Simulation summary

Compound; Symmetry; Functional; Result
C32H36FeN4; P-1; r²SCAN+rVV10 shifted to the HSE06 gap; "long-wavelength limit of the optical refractive index n∞ 2.11; high-frequency relative permittivity 4.47; RI at 589 nm 2.65; optical birefringence (λ → ∞) 0.818; birefringence at 589 nm 1.609; absorption threshold for vertical transitions at α = 1 μm⁻¹ 1.56 eV"
NpGa2SrBr8; P2/m; r²SCAN+rVV10 shifted to the HSE06 gap; "long-wavelength limit of the optical refractive index n∞ 2.09; high-frequency relative permittivity 4.39; RI at 589 nm 1.93; optical birefringence (λ → ∞) 0.171; birefringence at 589 nm 0.060; absorption threshold for vertical transitions at α = 1 μm⁻¹ 1.46 eV"
TaAu3Se4; P-43m; r²SCAN+rVV10 shifted to the HSE06 gap; "long-wavelength limit of the optical refractive index n∞ 2.82; high-frequency relative permittivity 7.93; RI at 589 nm 3.21; absorption threshold for vertical transitions at α = 1 μm⁻¹ 1.78 eV; theoretical energy difference ΔE (absorption onset minus band gap) 0.49 eV; absorption threshold for vertical transitions at α = 10 μm⁻¹ 2.68 eV"
HfIn2F6; P-3m1; r²SCAN shifted to the HSE06 gap; "long-wavelength limit of the optical refractive index n∞ 1.89; high-frequency relative permittivity 3.59; RI at 589 nm 2.10; optical birefringence (λ → ∞) 0.368; birefringence at 589 nm 0.606; absorption threshold for vertical transitions at α = 1 μm⁻¹ 2.80 eV"